Computed values

DFT-HSE06 run on Cs3AuC4N4 [R3c] finished: calculated energy band gap = 5.5 eV
DFT-HSE06 run on CsNO3 [P31] finished: calculated energy band gap = 5.5 eV
DFT-HSE06 run on Cs3MnO3 [P-1] finished: calculated energy band gap = 3.1 eV
DFT-HSE06 run on KAlH4P4O14 [P-1] finished: calculated energy band gap = 7.8 eV
HISS+SOC run on OsSb4 [C2221] finished: calculated energy band gap = 1.0 eV
DFT-HSE06 run on ZnAl2TeSe3 [P1] finished: calculated energy band gap = 2.8 eV
DFT-HSE06 run on ErScO2Se [P21/m] (remark: 4f levels left out) finished: calculated energy band gap = 3.3 eV
DFT-r2SCAN run on La5Si3C [P63/mcm] finished: calculated energy band gap = 0.0 eV
r2SCAN+U run on FeP2O6 [C2/c] finished: calculated energy band gap = 3.3 eV
HISS run on Ge3Si6C [Cm], under uniaxial strain of -1.5% in the [001] direction finished: calculated energy band gap = 0.9 eV
AM05 run on Ba6Bi3O2 [I4/mmm] finished: calculated energy band gap = 0.0 eV
mBEEF run on Ga2O3 [Pnma] finished: calculated energy band gap = 2.2 eV [experiment: Ga2O3 (β, C2/m): band gap 4.7 eV (approximate)]
DFT-PBEsol run on InGa5NP4As [R3] finished: calculated energy band gap = 0.2 eV
DFT (LDA) run on CdCN2 [R-3m], -2.4% biaxial strain in the (0001) plane, other dimensions held finished: calculated energy band gap = 2.2 eV
DD-PBE0 run on Hf2TiGeO8 [Cmmm] finished: calculated energy band gap = 3.6 eV
mTASK run on Ca4N2ClI [P-6m2], at 2 GPa finished: calculated energy band gap = 3.9 eV
DFT-PBEsol run on Cr2Rh3 [I4/mmm], +4.5% shear strain between [110] and [001] finished: calculated energy band gap = 0.0 eV
DFT-HSE06 run on BiRuO5 [P1] finished: calculated energy band gap = 1.1 eV
DFT-HSE06 run on Ti3Si4C7 [R3m] finished: calculated energy band gap = 1.5 eV
evGW@r2SCAN run on GaAlBSb3 [Cm] finished: calculated energy band gap = 0.8 eV
DFT-r2SCAN run on Zr6CN2 [P42/mnm] finished: calculated energy band gap = 0.0 eV
r2SCAN+rVV10 run on C4H8Br4Si [P-421c] finished: calculated energy band gap = 4.5 eV
PBEsol+DMFT run on PdNi2AuIn2 [Cmmm] finished: calculated energy band gap = 0.0 eV
DFT-HSE06 run on ordered ZnSe0.875S0.125 [F-43m] finished: calculated energy band gap = 2.5 eV
MS1 run on TiNiZn5 [P4/mmm] finished: calculated energy band gap = 0.0 eV
DFT-r2SCAN run on BaSnV2O8 [P-3m1] finished: calculated energy band gap = 3.7 eV
DFT-HSE06 run on NaTiP2O7 [P21/c] finished: calculated energy band gap = 3.1 eV
DFT-HSE06 run on Cs2NpIr3O12 [R-3m] finished: calculated energy band gap = 0.0 eV
DFT-PBEsol run on monoclinic silver orthovanadate finished: calculated energy band gap = 0.8 eV
DFT-HSE06 run on C6H6N4O3Pb [P-1] finished: calculated energy band gap = 3.6 eV
DFT-PBEsol run on Pd2Co13 [P-1] finished: calculated energy band gap = 0.0 eV
DFT-HSE06 run on K2PtBr4 (potassium tetrabromoplatinate(II)) [P4/mmm] finished: calculated energy band gap = 2.8 eV